Calculated properties

compound	space group	theory	result
ordered MgSe$_{0.5}$S$_{0.5}$	No. 166	the study of doping limits (r²SCAN+rVV10, against HSE06's band edges)	E$_{pin}$(p-type) − E$_{VBM}$ -0.20 eV; n-type doping limit below the CBM -0.11 eV; max(n-type doping limit below CBM, p-type doping limit above VBM) -0.11 eV
AlAsCdSe	No. 31	the study of doping limits (r²SCAN, against HSE06's band edges)	E$_{pin}$(p-type) − E$_{VBM}$ 0.52 eV; n-type doping limit below the CBM -0.14 eV
YCuS2	Pnma	the study of doping limits (r²SCAN+rVV10, against HSE06's band edges)	E$_{pin}$(p-type) − E$_{VBM}$ 0.58 eV; n-type doping limit below the CBM 1.21 eV
P$_2$S$_9$Si$_6$	No. 215	the study of doping limits (r²SCAN, against HSE06's band edges)	E$_{pin}$(p-type) − E$_{VBM}$ 0.59 eV; n-type doping limit below the CBM -0.07 eV
ordered Mg$_{0.75}$Cd$_{0.25}$Se	No. 31	the study of doping limits (r²SCAN+rVV10, against HSE06's band edges)	E$_{pin}$(p-type) − E$_{VBM}$ 0.22 eV; n-type doping limit below the CBM -0.16 eV